Compound, Symmetry, Method, Result, expt.
rhombohedral EuCu4As2, R-3m, r²SCAN, hull distance 24 meV per atom; cohesive energy 3.80 eV atom⁻¹; electronic density of states at the Fermi level N(E_F) 0.33 per eV per atom; γ_bare 5.53 mJ/(mol K²); crystal density 8.14 g cm⁻³, -
rhombohedral Cu3FeS8, R-3, r²SCAN, hull distance 21 meV per atom; cohesive energy 3.59 eV atom⁻¹; electronic density of states at the Fermi level N(E_F) 0.36 per eV per atom; γ_bare 10.3 mJ/(mol K²); crystal density 4.55 g cm⁻³, "Cu3FeS8 (fukuchilite, Pa-3): density = 4.86 g/cm³ (natural mineral, intergrown with pyrite and covellite)"
orthorhombic CaCu2Al5, Immm, r²SCAN, hull distance 0.0 meV per atom; cohesive energy 3.80 eV atom⁻¹; electronic density of states at the Fermi level N(E_F) 0.25 per eV per atom; γ_bare 4.72 mJ/(mol K²); crystal density 3.66 g cm⁻³, -
tetragonal Hf2ZrRu5B2, P4/mbm, r²SCAN, hull distance 24 meV per atom; cohesive energy 6.92 eV atom⁻¹; electronic density of states at the Fermi level N(E_F) 0.58 per eV per atom; γ_bare 13.6 mJ/(mol K²); crystal density 11.6 g cm⁻³; energy of formation including the spin-orbit interaction -0.698 eV atom⁻¹, -
YHfPd2, R-3m, r²SCAN, hull distance 96 meV per atom; cohesive energy 5.38 eV atom⁻¹; electronic density of states at the Fermi level N(E_F) 0.70 per eV per atom; γ_bare 6.56 mJ/(mol K²); crystal density 9.63 g cm⁻³; energy of formation including the spin-orbit interaction -0.706 eV atom⁻¹, -
monoclinic HfZr2Pd4As4, Pm, r²SCAN, hull distance 0.0 meV per atom; cohesive energy 5.05 eV atom⁻¹; electronic density of states at the Fermi level N(E_F) 0.10 per eV per atom; γ_bare 2.5 mJ/(mol K²); crystal density 9.03 g cm⁻³; energy of formation including the spin-orbit interaction -0.904 eV atom⁻¹, -
cubic Nb6RhSn, Pm-3, r²SCAN, hull distance 52 meV per atom; cohesive energy 6.13 eV atom⁻¹; electronic density of states at the Fermi level N(E_F) 1.42 per eV per atom; γ_bare 26.72 mJ/(mol K²); crystal density 9.08 g cm⁻³; energy of formation including the spin-orbit interaction -0.221 eV atom⁻¹, -
monoclinic Ni3TeSe, P21/m, r²SCAN, hull distance 61 meV per atom; cohesive energy 3.92 eV atom⁻¹; electronic density of states at the Fermi level N(E_F) 0.60 per eV per atom; γ_bare 7.05 mJ/(mol K²); crystal density 7.96 g cm⁻³; energy of formation including the spin-orbit interaction -0.159 eV atom⁻¹, -
Hf4MoAu3, P4/mmm, r²SCAN, hull distance 81 meV per atom; cohesive energy 5.57 eV atom⁻¹; electronic density of states at the Fermi level N(E_F) 0.79 per eV per atom; γ_bare 14.88 mJ/(mol K²); crystal density 15.21 g cm⁻³; energy of formation including the spin-orbit interaction -0.429 eV atom⁻¹, -
IrPdB, P21/m, r²SCAN, hull distance 29 meV per atom; cohesive energy 6.08 eV atom⁻¹; electronic density of states at the Fermi level N(E_F) 0.32 per eV per atom; γ_bare 2.25 mJ/(mol K²); crystal density 13.66 g cm⁻³; energy of formation including the spin-orbit interaction -0.264 eV atom⁻¹, -
rhombohedral RbTl2U3S8, R3m, r²SCAN+rVV10, hull distance 76 meV per atom; cohesive energy 4.83 eV atom⁻¹; electronic density of states at the Fermi level N(E_F) 0.57 per eV per atom; γ_bare 18.9 mJ/(mol K²); crystal density 5.52 g cm⁻³; energy of formation including the spin-orbit interaction -1.378 eV atom⁻¹, -
monoclinic YbIn2O(BO3)2, C2, r²SCAN, hull distance 190 meV per atom; cohesive energy 5.59 eV atom⁻¹; electronic density of states at the Fermi level N(E_F) 0.50 per eV per atom; γ_bare 14.3 mJ/(mol K²); crystal density 5.11 g cm⁻³; energy of formation including the spin-orbit interaction -2.336 eV atom⁻¹, -
rhombohedral Ca3Y3MnSe8, R-3m, r²SCAN+rVV10, hull distance 55 meV per atom; cohesive energy 5.02 eV atom⁻¹; electronic density of states at the Fermi level N(E_F) 0.20 per eV per atom; γ_bare 7.2 mJ/(mol K²); crystal density 4.63 g cm⁻³, -
tetragonal Y5Au2Sb, I4/mcm, r²SCAN, hull distance 7 meV per atom; cohesive energy 4.62 eV atom⁻¹; electronic density of states at the Fermi level N(E_F) 0.83 per eV per atom; γ_bare 15.60 mJ/(mol K²); crystal density 7.50 g cm⁻³; energy of formation including the spin-orbit interaction -0.902 eV atom⁻¹, -
orthorhombic NiPt5, Cmmm, r²SCAN, hull distance 44 meV per atom; cohesive energy 5.54 eV atom⁻¹; electronic density of states at the Fermi level N(E_F) 0.74 per eV per atom; γ_bare 10.44 mJ/(mol K²); crystal density 19.15 g cm⁻³; energy of formation including the spin-orbit interaction -0.009 eV atom⁻¹, -
monoclinic Au3AlBi2, Pm, r²SCAN, hull distance 86 meV per atom; cohesive energy 3.15 eV atom⁻¹; electronic density of states at the Fermi level N(E_F) 0.35 per eV per atom; γ_bare 4.92 mJ/(mol K²); crystal density 12.99 g cm⁻³; energy of formation including the spin-orbit interaction -0.065 eV atom⁻¹, -